First-principles data

compound; symmetry; method; result
PdICl; P21/c, no. 14; r2SCAN+rVV10; "cell volume (12 atoms) 331.9 Å³; volume per atom 27.66 Å³"
Li8SeO3; Pm-3m, no. 221; DFT-PBEsol; conventional cell volume (12 atoms) 123.5 Å³
La4AuBr5; C2/m, no. 12; DFT-r2SCAN; "volume of the conventional unit cell 700.4 Å³; number of atoms in the cell 20"
YZn2; Fd-3m; DFT-r2SCAN; "conventional cell volume 451.2 Å³; number of formula units Z 8"